Ba2Pd(AsO4)2 [C2/m], electrons / HSE06 with spin–orbit coupling / S (900 K, doping 1e+18 cm⁻³) -760 μV/K / S (900 K, doping 1e+19 cm⁻³) -561 μV/K / S (900 K, doping 1e+20 cm⁻³) -362 μV/K / S (900 K, doping 1e+21 cm⁻³) -155 μV/K